Within r2SCAN, Ag4Al7 (C2/m) is found to have an interband ε2 (0.5 eV) of 138, an interband ε2 (0.75 eV) of 99, an interband ε2 (1 eV) of 71, an interband ε2 (1.25 eV) of 57, an interband ε2 (1.5 eV) of 49 and an interband ε2 (2 eV) of 28. Within r2SCAN, Ni4CuZn3 (R-3m) is found to have an interband ε2 (3 eV) of 7.8 and an interband ε2 (5 eV) of 8.0. Within r2SCAN, Ru2NbGe (I4/mmm) is found to have an interband ε2 (0.5 eV) of 6.0, an interband ε2 (0.75 eV) of 6.6, an interband ε2 (1 eV) of 7.9, an interband ε2 (1.25 eV) of 13, an interband ε2 (1.5 eV) of 16 and an interband ε2 (2 eV) of 24. Ce2AmBi3 (P-3m1) was studied in r2SCAN+rVV10, where its interband ε2 (3 eV) equals 11 and its interband ε2 (5 eV) equals 10. RbPtPb2 (Cmcm) was studied in r2SCAN, where its interband ε2 (0.5 eV) equals 27, its interband ε2 (0.75 eV) equals 21, its interband ε2 (1 eV) equals 16, its interband ε2 (1.25 eV) equals 18, its interband ε2 (1.5 eV) equals 15 and its interband ε2 (2 eV) equals 15. ZnGa12Al6 (R-3) was studied in r2SCAN, where its interband ε2 (3 eV) equals 14 and its interband ε2 (5 eV) equals 2.7. MgTiIrPt (F-43m) was studied in r2SCAN, where its interband ε2 (3 eV) equals 15 and its interband ε2 (5 eV) equals 11. Within r2SCAN, Y2ScRh3 (Cmmm) is found to have an interband ε2 (0.5 eV) of 80, an interband ε2 (0.75 eV) of 43, an interband ε2 (1 eV) of 34, an interband ε2 (1.25 eV) of 19, an interband ε2 (1.5 eV) of 14 and an interband ε2 (2 eV) of 9.4. La2Sc2O (P4/mmm) was studied in r2SCAN, where its interband ε2 (0.5 eV) equals 40, its interband ε2 (0.75 eV) equals 33, its interband ε2 (1 eV) equals 38, its interband ε2 (1.25 eV) equals 32, its interband ε2 (1.5 eV) equals 22 and its interband ε2 (2 eV) equals 15. TiNiB (Cmcm) was studied in r2SCAN, where its interband ε2 (0.5 eV) equals 37, its interband ε2 (0.75 eV) equals 25, its interband ε2 (1 eV) equals 19, its interband ε2 (1.25 eV) equals 23, its interband ε2 (1.5 eV) equals 23 and its interband ε2 (2 eV) equals 23. Y6HfS8 (Fm-3m) was studied in r2SCAN, where its interband ε2 (3 eV) equals 1.1 and its interband ε2 (5 eV) equals 2.8. Within r2SCAN+U, V6O13 (C2/m) is found to have an interband ε2 (3 eV) of 2.9 and an interband ε2 (5 eV) of 7.2. Within r2SCAN, SrCa3Si4 (Pmm2) is found to have an interband ε2 (0.5 eV) of 8.1, an interband ε2 (0.75 eV) of 7.4, an interband ε2 (1 eV) of 9.5, an interband ε2 (1.25 eV) of 8.3, an interband ε2 (1.5 eV) of 5.9 and an interband ε2 (2 eV) of 8.0. Sr2AuZnN (P21/m) was studied in r2SCAN, where its interband ε2 (0.5 eV) equals 34, its interband ε2 (0.75 eV) equals 29, its interband ε2 (1 eV) equals 14, its interband ε2 (1.25 eV) equals 7.5, its interband ε2 (1.5 eV) equals 4.9 and its interband ε2 (2 eV) equals 4.5. Within r2SCAN, Mg4Au2Ga3 (P-1) is found to have an interband ε2 (3 eV) of 11 and an interband ε2 (5 eV) of 2.7. CePuAl4 (F-43m) was studied in r2SCAN, where its interband ε2 (3 eV) equals 17 and its interband ε2 (5 eV) equals 9.0. Sr2RhPtGa4 (Amm2) was studied in r2SCAN, where its interband ε2 (3 eV) equals 7.9 and its interband ε2 (5 eV) equals 5.2. Within r2SCAN, Ag2Au (C2/m) is found to have an interband ε2 (0.5 eV) of 54, an interband ε2 (0.75 eV) of 37, an interband ε2 (1 eV) of 14, an interband ε2 (1.25 eV) of 6.4, an interband ε2 (1.5 eV) of 4.3 and an interband ε2 (2 eV) of 2.8. Sc3Mg2Hf2 (Cmmm) was studied in r2SCAN, where its interband ε2 (0.5 eV) equals 58, its interband ε2 (0.75 eV) equals 41, its interband ε2 (1 eV) equals 35, its interband ε2 (1.25 eV) equals 30, its interband ε2 (1.5 eV) equals 24 and its interband ε2 (2 eV) equals 21. YRh2Ga (R-3m) was studied in r2SCAN, where its interband ε2 (0.5 eV) equals 100, its interband ε2 (0.75 eV) equals 64, its interband ε2 (1 eV) equals 40, its interband ε2 (1.25 eV) equals 34, its interband ε2 (1.5 eV) equals 29 and its interband ε2 (2 eV) equals 24. HfRh6Al5 (Cmmm) was studied in r2SCAN, where its interband ε2 (3 eV) equals 13 and its interband ε2 (5 eV) equals 8.2. Within r2SCAN, Sr2In3Sn2 (C2/m) is found to have an interband ε2 (0.5 eV) of 70, an interband ε2 (0.75 eV) of 49, an interband ε2 (1 eV) of 43, an interband ε2 (1.25 eV) of 34, an interband ε2 (1.5 eV) of 25 and an interband ε2 (2 eV) of 22. Sc2ZrRu (Imm2) was studied in r2SCAN, where its interband ε2 (3 eV) equals 15 and its interband ε2 (5 eV) equals 9.2. HfRhIrAl (I-4m2) was studied in r2SCAN, where its interband ε2 (0.5 eV) equals 12, its interband ε2 (0.75 eV) equals 13, its interband ε2 (1 eV) equals 14, its interband ε2 (1.25 eV) equals 13, its interband ε2 (1.5 eV) equals 14 and its interband ε2 (2 eV) equals 18.